Simulation summary

At the r²SCAN+rVV10 level, BaSnTe2 (P4/mmm) shows a Ba 5p orbital occupancy per atom of 6.0, a normalized first moment of the occupied Ba 5p projected density of states about the VBM of -12.81 eV, a Sn 5s orbital occupancy per atom of 1.9, a normalized first moment of the occupied Sn 5s projected density of states about the VBM of -6.14 eV, a Sn 5p orbital occupancy per atom of 1.8 and a Te 5s orbital occupancy per atom of 1.8.